Calculated properties

r²SCAN predicts that HfRhTi$_{4}$ in C2/m, #12 has a volume of 17.1 Å³ per atom.